Simulation summary

Task: estimate the DFT-r2SCAN result for strontium digallide (P6/mmm, hexagonal).
Answer: free-carrier plasma energy without interband screening 3.90 eV, minimum unscreened plasma energy over polarizations 2.72 eV, lowest plasmon excitation energy 11.76 eV, −Re(ε)/Im(ε) at a wavelength of 633 nm 0.17, solar absorptivity of the opaque material 53 % and visible light transmittance of a 10 nm film 44 %

Task: estimate the DFT-r2SCAN result for Zn2Ga8Al (C2/m).
Answer: free-carrier plasma energy without interband screening 6.44 eV, minimum unscreened plasma energy over polarizations 5.27 eV, lowest plasmon excitation energy 13.60 eV, −Re(ε)/Im(ε) at a wavelength of 633 nm 0.58, solar absorptivity of the opaque material 22 % and visible light transmittance of a 10 nm film 9 %